Computed values

* C6H4F4Cl2N2 (space group P-1): HSE06+D3 unit cell volume (Z = 1) 238.8 Å³
* HfZrTiO6 (space group P3m1): DFT (PBE) conventional cell volume 94.71 Å³, number of atoms in the cell 9
* monoclinic SnSi$_5$Ge$_3$C$_3$ (space group Cm): GFN1-xTB (tight binding) unit cell volume 401.4 Å³, number of atoms in the cell 24
* cubic AlMn$_2$Mo (space group Fm$\bar{3}$m): vdW-DF2 conventional cell volume (16 atoms) 214.3 Å³
* triclinic RbMnSe$_2$O$_8$ (space group P$\bar{1}$): DFT (r2SCAN) volume of the conventional unit cell (Z = 1) 186.8 Å³
* orthorhombic Al$_4$PAs$_3$ (space group Pmm2): PBEsol+D3(BJ) cell volume V (8 atoms) 173.4 Å³
* SrCaGe (space group F-43m): hybrid DFT (HSE06) unit cell volume 412.7 Å³, number of formula units Z 4, volume per atom 34.39 Å³
* orthorhombic Pt$_2$TiZrSi$_2$ (space group Pmn2$_1$): PET-MAD-S 1.6+D3(BJ) (machine-learned potential) cell volume V 184.3 Å³, number of atoms in the cell 12
* trigonal NbTaS$_4$ (space group P$\bar{3}$m1): PBE+D3(BJ) unit-cell volume 220.3 Å³, number of formula units Z 2
* orthorhombic MgEuF$_4$ (space group Cmc2$_1$): DFT (r2SCAN) unit cell volume 319.4 Å³, number of formula units Z 4, volume per atom 13.31 Å³
* rock-salt SnTe: DFT (LDA) volume of the unit cell 240.9 Å³, number of atoms in the cell 8
* SrLaAgIn (space group F-43m): SevenNet-l3i5 (machine-learned potential) cell volume (16 atoms) 497.0 Å³, volume per atom 31.06 Å³
* hexagonal Mo$_2$Ti$_2$C$_3$Si (space group P6$_3$/mmc): SevenNet-0 (machine-learned potential) cell volume V 188.2 Å³, number of formula units Z 2
* rhombohedral Sn$_6$Cu$_3$Ni$_2$Co (space group R$\bar{3}$): hybrid DFT (HSE06) unit cell volume (hexagonal axes, Z = 3) 637.8 Å³
* tetragonal Al$_3$Ga$_2$Hf (space group P$\bar{4}$m2): DFT (PBEsol) cell volume V (6 atoms) 105.3 Å³
* MoCuAl (space group P4/nmm): PET-MAD-S 1.6 (machine-learned potential) unit cell volume (Z = 2) 84.03 Å³
* rhombohedral Sc$_3$AlO$_6$ (space group R3): DFT (r2SCAN) unit cell volume (hexagonal axes, 30 atoms) 323.6 Å³
* MgZnSe2 (space group P4/mmm): optB88-vdW unit-cell volume 80.40 Å³, number of atoms in the cell 4
* trigonal Hg$_6$S$_5$Se (space group P3m1): PET-MAD-S 1.6 (machine-learned potential) cell volume V (Z = 1) 321.0 Å³
* orthorhombic NiPt$_2$Ta (space group Pmmn): DFT (PBEsol) unit-cell volume (Z = 2) 114.3 Å³, volume per atom 14.28 Å³
* triclinic Ir$_4$Rh$_5$W (space group P1): DFT (r2SCAN) unit-cell volume (Z = 1) 140.8 Å³, volume per atom 14.08 Å³
* tetragonal Al$_2$CuAgS$_4$ (space group I$\bar{4}$2m): r2SCAN+rVV10 unit cell volume 311.8 Å³, number of atoms in the cell 16
* tetragonal MgC$_2$ (space group I4/mmm): PET-OMAD-S (machine-learned potential) volume of the unit cell 72.14 Å³, number of atoms in the cell 6
* orthorhombic Mo$_2$NbTaSe$_8$ (space group Pmm2): GFN1-xTB (tight binding) (remark: doubtful: it relaxed to a cell whose proportions differ from the given one's by over 8%) cell volume V 228.4 Å³, number of formula units Z 1